Calculated properties

r2SCAN+rVV10 run on C4H11N9O8 (P-1) finished: electron m* at 8° relative to the a axis = 20 m0, electron effective mass me* at 9° to [011] = 40 m0